Computed values

[LDA] HfMn2P2 [I4/mmm]: average DOS within approximately ±0.2 eV of the Fermi level = 0.701 states/eV per atom
[r²SCAN with HSE06 band edges] ferroelectric orthorhombic zirconium oxide, nitrogen substituting for oxygen (N_O), position 4a, x/a = 0.13, y/b = 0.43, z/c = 0.36 (remark: further charges may be stable): zero-phonon line (ZPL) for electron capture at q = 0 = 3.29 eV, average vibrational quantum for electron capture by a centre of charge 0 = 55 meV, Eem (radiative e⁻ capture, initial charge 0) = 2.26 eV